First-principles data

Q: What does HSE06 give for Li2BeP4O12 in C2221?
A: The magnetic moment per formula unit is 0.00 μB.

Task: estimate the r2SCAN result for monazite-type YPO4.
Answer: magnetic moment per formula unit 0.00 μB

Q: What does HSE06 give for Ho3NTe3 in Pnma (remark: 4f moments left out)?
A: The magnetic moment per formula unit is 0.00 μB.

Q: What does r2SCAN give for CoMnTiSi in #216?
A: The magnetic moment per formula unit is 0.00 μB.

Q: What does PBEsol give for YSr2S3 in #139?
A: The magnetic moment per formula unit is 0.00 μB.

Task: estimate the MS2 result for Sn2Co2Ni in #187 (remark: not the ground state).
Answer: magnetic moment per formula unit 2.72 μB

Q: What does r2SCAN give for Mn2CrGeN in #115?
A: The magnetic moment per formula unit is 0.00 μB.

Task: estimate the r2SCAN+U result for MnTiO4 in P2/c.
Answer: magnetic moment per formula unit 0.00 μB